MgCa2SbO6 (space group P2_1/c, No. 14) | r²SCAN | vibrational free energy (50 K) 59 meV/atom | vibrational free energy (100 K) 57 meV/atom | vibrational free energy (200 K) 48 meV/atom | vibrational free energy (298 K) 30 meV/atom | vibrational free energy (600 K) -61 meV/atom | vibrational free energy (1000 K) -239 meV/atom